Computed values

Crystal, Space group, Functional, HSE06 lattice thermal conductivity in the a direction at 300 K from the phonon BTE [W/m-K], "κL along b at 300 K (BTE, HSE06) [W/m-K]", "Lattice thermal cond. κ_latt ∥ c (T = 300 K, HSE06, Boltzmann eq.) [W/m-K]", "Phonon mean-free-path at a normalised accumulated thermal conductivity of 0.5 at 300 K (Peierls–Boltzmann equation, HSE06) [nm]", Tr(κL)/3 of the isotope-pure crystal at 300 K from the phonon Boltzmann equation with HSE06 [W/m-K], "Γ_4ph/Γ_total of heat-carrying modes (300 K, BTE, HSE06) [%]"
O5Sc2Sn, Cmc2_1, DFT-HSE06, 15.03, 12.14, 15.59, 93.4, 14.37, 4.7